| formula | symmetry | case | functional | remark | result |
|---|---|---|---|---|---|
| Ga<sub>3</sub>Zn<sub>2</sub>Ba<sub>3</sub> | C2/m | - | r²SCAN | - | stiffness matrix element C<sub>44</sub> 14.4 GPa; stiffness matrix element C<sub>55</sub> 8.8 GPa; stiffness matrix element C<sub>66</sub> 29.6 GPa; stiffness matrix element C<sub>15</sub> -2.4 GPa; stiffness matrix element C<sub>25</sub> -0.7 GPa; stiffness matrix element C<sub>35</sub> 1.0 GPa |
| m-zirconium oxide | - | O monovacancy next to N incorporated on the O sublattice | r²SCAN | the host may rearrange around N_O–v_O(+7); N_O–v_O(+7) may not be converged | E<sub>bind</sub> (positive if bound) for (N<sub>O</sub>-V<sub>O</sub>)<sup>•••••••</sup> from N<sub>O</sub><sup>•••••</sup> + V<sub>O</sub><sup>••</sup> -0.92 eV |
| Zr<sub>2</sub>CO | R-3m | - | r²SCAN | - | average Bader volume of Zr 12.2 Å³; average Bader volume of C 13.8 Å³; average Bader volume of O 12.5 Å³ |
| Si(111) with a WSi<sub>2</sub> overlayer, with segregated Te | - | - | r²SCAN | - | interface energy E<sub>int</sub> 1.78 J/m² |